Calculated properties

* triclinic CrO6V2 in P-1: r²SCAN+U effective mass of electrons 5.30 m_e
* cubic Li3TaTe4 in P-43m: r2SCAN effective mass of electrons 1.33 m_e
* triclinic AuI6Na in P-1: r²SCAN+rVV10 effective mass of electrons 2.00 m_e
* rhombohedral Cl6Li2Zr in R-3: MGGAC (remark: doubtful) effective mass of electrons 3.56 m_e
* monoclinic ordered Mg1.5Zn1.5As2 in Cm: r2SCAN effective mass of electrons 0.15 m_e
* cubic O6SnSr2Zr in Fm-3m: LDA+U effective mass of electrons 0.37 m_e
* monoclinic ordered In0.6Al0.3Ga0.1P in Pm: PBEsol effective mass of electrons 0.13 m_e
* monoclinic AsCu2NiO6 in C2/c: r²SCAN+U effective mass of electrons 5.80 m_e